First-principles data

| formula | symmetry | functional | wavelength (dip in reflectance) [nm] | reflectance (dip in reflectance) [%] |
|---|---|---|---|---|
| tetragonal ordered Mg0.5Zn0.5Ag | P4/mmm | DFT-r2SCAN | 440 | 66 |